Calculated properties

Cd4ZnHgSe6 (P1)
functional: HSE06
mean distance from Zn to its 4 nearest neighbours: 2.494 Å